Computed values

BrCrO3Sr2 in P4/nmm, No. 129
functional: r2SCAN+U+rVV10
me*: 3.70 m₀

B3P2N in P3m1
functional: DFT-LDA
me*: 0.49 m₀

CaCd2Se4Zn in R3m, No. 160
functional: r2SCAN meta-GGA
me*: 0.14 m₀

As3Ca2CuZn2 in P63/mmc, No. 194
functional: r2SCAN meta-GGA
me*: 0.17 m₀

HfLi4S4 in C2/m, No. 12
functional: r2SCAN meta-GGA
me*: 0.64 m₀

C21H19N3O4 in P1, No. 1
functional: r2SCAN+rVV10
me*: 6.00 m₀

Rb3NaCu2Cl8 in C2/m
functional: r2SCAN+rVV10
me*: 7.90 m₀

Al4In2SeTe5 in Cm, No. 8
functional: r2SCAN+D3(BJ)
me*: 0.29 m₀

AsO2S4Sb3 in Cm, No. 8
functional: rVV10
remark: doubtful
me*: 0.41 m₀

Br6Li2Pd in P-31m, No. 162
functional: r2SCAN+rVV10
me*: 2.80 m₀

AgBaNaS4Sn in I-4, No. 82
functional: HSE06 hybrid DFT
me*: 0.30 m₀

O5Pb3 in Cmce, No. 64
functional: r2SCAN meta-GGA
me*: 1.80 m₀

LiO7P2Rh in P21, No. 4
functional: r2SCAN meta-GGA
me*: 1.70 m₀

Ag2BeSSnTe3 in P1, No. 1
functional: BEEF-vdW
me*: 0.09 m₀

Cr2LaO8Sr3 in Amm2, No. 38
functional: r2SCAN+U
me*: 2.30 m₀

YMgScS4 in Imma
functional: r2SCAN meta-GGA
me*: 0.61 m₀

MgMnMo2O8 in P2, +1% biaxial strain in the (010) plane, other dimensions held
functional: r2SCAN meta-GGA
me*: 1.54 m₀

MnNa3Np2Se6 in C2/m, No. 12
functional: r2SCAN+rVV10
me*: 5.50 m₀

GaVO4 (gallium orthovanadate) in F-43m, No. 216
functional: LAK
remark: doubtful
me*: 5.85 m₀

K2SnBr6 in P4/mnc
functional: r2SCAN+rVV10
me*: 0.50 m₀

C11H16O5 in P-1, No. 2
functional: r2SCAN+rVV10
me*: 5.40 m₀

C4H9N5 in C2/c, No. 15, -1.5% biaxial strain in the (001) plane, other dimensions held
functional: rVV10
remark: doubtful
me*: 3.88 m₀

NO2SrTa in I4cm, No. 108
functional: MGGAC
me*: 0.56 m₀

C14H24AuKN2O6S2 in P-1, No. 2
functional: r2SCAN+rVV10
me*: 1.70 m₀